DFT results

LiCuO2 (space group R-3m) by HSE06+D3 → conventional cell volume (hexagonal axes) 97.80 Å³, number of formula units Z 3, volume per atom 8.150 Å³
Bi2STeF2 (space group P3m1) by optPBE-vdW → conventional cell volume 150.4 Å³, number of formula units Z 1
Pt2Al3 (space group P-3m1) by DFT-PBEsol → conventional cell volume 79.37 Å³, number of atoms in the cell 5
In3AlN3As (space group Cm) by PET-OMat-S (machine-learned potential) → conventional cell volume 274.4 Å³, number of formula units Z 2
Y2PTe (space group P6_3/mmc) by DFT-r2SCAN → conventional cell volume 208.0 Å³, number of formula units Z 2, volume per atom 26.00 Å³
ZnTiNb2O8 (space group P2) by r2SCAN+rVV10 → conventional cell volume 131.0 Å³, number of formula units Z 1
Hg3PdGa2Al3 (space group P-62m) by r2SCAN-L → conventional cell volume 175.1 Å³, number of atoms in the cell 9
HfZrMoIr (space group F-43m) by DFT-r2SCAN → conventional cell volume 282.7 Å³, number of formula units Z 4